Computed values

CrTl2FCl3 (space group Immm) by PBEsol+DMFT -> largest long-lived d-shell local moment in the paramagnetic state 3.912 μ_B, instantaneous d-shell moment (maximum over sites) 3.949 μ_B
Rh2YCa (space group Cmmm) by PBEsol+DMFT -> largest long-lived d-shell local moment in the paramagnetic state 0.037 μ_B, instantaneous d-shell moment (maximum over sites) 1.086 μ_B, quasiparticle mass enhancement factor m*/mb 1.065
Al3Pd2Co (space group P4/mmm), substitutional iron impurity at the cobalt site, substituted fraction x = 1/4 by PBEsol+DMFT -> largest long-lived d-shell local moment in the paramagnetic state 0.327 μ_B, instantaneous d-shell moment (maximum over sites) 1.653 μ_B
CrRbTe2O8 (space group P-3) by PBEsol+DMFT -> largest long-lived d-shell local moment in the paramagnetic state 2.905 μ_B, instantaneous d-shell moment (maximum over sites) 3.052 μ_B
CuCoTi (space group I4mm), under 5 GPa by PBEsol+DMFT -> largest long-lived d-shell local moment in the paramagnetic state 0.403 μ_B, instantaneous d-shell moment (maximum over sites) 1.621 μ_B, quasiparticle mass enhancement factor m*/mb 1.516
Tl2PdNaF6 (space group I4/mmm) by PBEsol+DMFT -> largest long-lived d-shell local moment in the paramagnetic state 1.673 μ_B, instantaneous d-shell moment (maximum over sites) 1.749 μ_B, quasiparticle mass enhancement factor m*/mb 1.002
Rh4ZrHf (space group F-43m) by PBEsol+DMFT -> largest long-lived d-shell local moment in the paramagnetic state 0.067 μ_B, instantaneous d-shell moment (maximum over sites) 1.261 μ_B, quasiparticle mass enhancement factor m*/mb 1.091
Pd3Ba2O5 (space group Cmmm), under 5 GPa by PBEsol+DMFT -> largest long-lived d-shell local moment in the paramagnetic state 0.023 μ_B, instantaneous d-shell moment (maximum over sites) 0.801 μ_B
MnCaF6 (space group R-3), (0001)-plane biaxial strain: +0.5% by PBEsol+DMFT -> largest long-lived d-shell local moment in the paramagnetic state 2.942 μ_B, instantaneous d-shell moment (maximum over sites) 3.092 μ_B
SnCuCo (space group I4mm), under 8 GPa by PBEsol+DMFT -> largest long-lived d-shell local moment in the paramagnetic state 0.464 μ_B, instantaneous d-shell moment (maximum over sites) 1.392 μ_B, quasiparticle mass enhancement factor m*/mb 1.854
antiperovskite AlTi3N by PBEsol+DMFT -> largest long-lived d-shell local moment in the paramagnetic state 0.206 μ_B, instantaneous d-shell moment (maximum over sites) 1.607 μ_B, quasiparticle mass enhancement factor m*/mb 1.250
Co4PtNi (space group Pmm2), (110) surface, 4.1 Å film by PBEsol+DMFT -> largest long-lived d-shell local moment in the paramagnetic state 1.245 μ_B, instantaneous d-shell moment (maximum over sites) 1.779 μ_B, quasiparticle mass enhancement factor m*/mb 2.781
B20-type MnGe by PBEsol+DMFT -> largest long-lived d-shell local moment in the paramagnetic state 1.844 μ_B, instantaneous d-shell moment (maximum over sites) 2.603 μ_B, quasiparticle mass enhancement factor m*/mb 4.026
inverse Heusler CoFe2Si (space group F-43m), ε_biax = +1.5% in the (001) plane, all other strains zero by PBEsol+DMFT -> largest long-lived d-shell local moment in the paramagnetic state 2.455 μ_B, instantaneous d-shell moment (maximum over sites) 2.686 μ_B
AuRhS2 (space group P2/c) by PBEsol+DMFT -> largest long-lived d-shell local moment in the paramagnetic state 0.018 μ_B, instantaneous d-shell moment (maximum over sites) 1.160 μ_B
CoRh2Fe (space group I-4m2), (100) surface plane, film 3.6 angstroms in thickness by PBEsol+DMFT -> largest long-lived d-shell local moment in the paramagnetic state 2.838 μ_B, instantaneous d-shell moment (maximum over sites) 2.984 μ_B
Rh2CrTe4 (space group C2/m) by PBEsol+DMFT -> largest long-lived d-shell local moment in the paramagnetic state 3.512 μ_B, instantaneous d-shell moment (maximum over sites) 3.726 μ_B
MgCoPb (space group P4/nmm) by PBEsol+DMFT -> largest long-lived d-shell local moment in the paramagnetic state 0.311 μ_B, instantaneous d-shell moment (maximum over sites) 1.397 μ_B, quasiparticle mass enhancement factor m*/mb 1.476
CoMn2Cr (space group Fm-3m), (110)-plane biaxial strain: +2.4% by PBEsol+DMFT -> largest long-lived d-shell local moment in the paramagnetic state 1.854 μ_B, instantaneous d-shell moment (maximum over sites) 2.655 μ_B, quasiparticle mass enhancement factor m*/mb 3.338
VMo2TaS8 (space group P3m1) by PBEsol+DMFT -> largest long-lived d-shell local moment in the paramagnetic state 0.525 μ_B, instantaneous d-shell moment (maximum over sites) 1.823 μ_B, quasiparticle mass enhancement factor m*/mb 1.301
CrSr2BaF8 (space group P-1), (110) surface plane, film 7.1 angstroms in thickness by PBEsol+DMFT -> largest long-lived d-shell local moment in the paramagnetic state 3.932 μ_B, instantaneous d-shell moment (maximum over sites) 3.959 μ_B
AuPd2Ni2 (space group Pmmm), 1:1 superlattice by PBEsol+DMFT -> largest long-lived d-shell local moment in the paramagnetic state 0.724 μ_B, instantaneous d-shell moment (maximum over sites) 1.050 μ_B
Cu4Ni3Rh (space group I4/mmm), under 15 GPa by PBEsol+DMFT -> largest long-lived d-shell local moment in the paramagnetic state 0.309 μ_B, instantaneous d-shell moment (maximum over sites) 1.125 μ_B, quasiparticle mass enhancement factor m*/mb 1.720
Co7Rh3 (space group Amm2), (110) surface plane, film 3.9 angstroms in thickness by PBEsol+DMFT -> largest long-lived d-shell local moment in the paramagnetic state 1.531 μ_B, instantaneous d-shell moment (maximum over sites) 1.871 μ_B, quasiparticle mass enhancement factor m*/mb 3.089
Ni2Cu4SiGeO10 (space group Cm), uniaxially strained by +0.75% along [001] by PBEsol+DMFT -> largest long-lived d-shell local moment in the paramagnetic state 1.886 μ_B, instantaneous d-shell moment (maximum over sites) 1.916 μ_B
MgCo2Si (space group Fm-3m) by PBEsol+DMFT -> largest long-lived d-shell local moment in the paramagnetic state 0.159 μ_B, instantaneous d-shell moment (maximum over sites) 1.307 μ_B, quasiparticle mass enhancement factor m*/mb 1.406
CoPd2Ni9 (space group P4/mmm) by PBEsol+DMFT -> largest long-lived d-shell local moment in the paramagnetic state 1.461 μ_B, instantaneous d-shell moment (maximum over sites) 1.822 μ_B, quasiparticle mass enhancement factor m*/mb 2.708
PtTiSi (space group P63mc) by PBEsol+DMFT -> largest long-lived d-shell local moment in the paramagnetic state 0.106 μ_B, instantaneous d-shell moment (maximum over sites) 1.605 μ_B, quasiparticle mass enhancement factor m*/mb 1.170
RuGa2 (space group Fddd), +1.5% biaxial strain in the (001) plane by PBEsol+DMFT -> largest long-lived d-shell local moment in the paramagnetic state 0.041 μ_B, instantaneous d-shell moment (maximum over sites) 1.468 μ_B
In3Pd6Ag3AuNi2 (space group Cm) by PBEsol+DMFT -> largest long-lived d-shell local moment in the paramagnetic state 0.900 μ_B, instantaneous d-shell moment (maximum over sites) 1.051 μ_B
TlCrF6 (space group R-3), neutral Xe interstitial, 32-atom cell by PBEsol+DMFT -> largest long-lived d-shell local moment in the paramagnetic state 2.940 μ_B, instantaneous d-shell moment (maximum over sites) 3.029 μ_B
Cu2Ni7 (space group P-62m), (10-10) surface plane, film 5.9 angstroms in thickness by PBEsol+DMFT -> largest long-lived d-shell local moment in the paramagnetic state 0.540 μ_B, instantaneous d-shell moment (maximum over sites) 1.032 μ_B, quasiparticle mass enhancement factor m*/mb 3.120